Computed values

RaEuF5 [No. 15] was studied in r²SCAN, where its atomic volume equals 16.3 Å³ per atom.
Within r²SCAN, K3DyF6 [No. 160] is found to have an atomic volume of 21.0 Å³ per atom.
Within r2SCAN+rVV10, Ti3IrTe8 [No. 166] is found to have an atomic volume of 27.5 Å³ per atom.
Within r²SCAN, Na2ZrOsO6 [Fm-3m] is found to have an atomic volume of 12.4 Å³ per atom.
Within SevenNet-0+D3(BJ) (machine-learned potential), RbNaCdSe2 [I-4m2] is found to have an atomic volume of 28.3 Å³ per atom.
Within r2SCAN+rVV10, PrY3S6 [No. 11] is found to have an atomic volume of 23.7 Å³ per atom.
Li2HoSbS4 [No. 10] was studied in r²SCAN, where its atomic volume equals 20.3 Å³ per atom.
IrRhAl2 [No. 67] was studied in BEEF-vdW, where its atomic volume equals 14.3 Å³ per atom.
Within r²SCAN, Pd12P2H5 [Pmm2] is found to have an atomic volume of 11.7 Å³ per atom.
ScMgRhPt [F-43m] was studied in r²SCAN, where its atomic volume equals 16.0 Å³ per atom.
Within SevenNet-l3i5 (machine-learned potential), Hf2Co3Ni4 [C2/m] (-1.6% biaxial strain in the (010) plane) is found to have an atomic volume of 12.6 Å³ per atom.
Within r²SCAN, Ti2WGe2 [No. 127] is found to have an atomic volume of 15.5 Å³ per atom.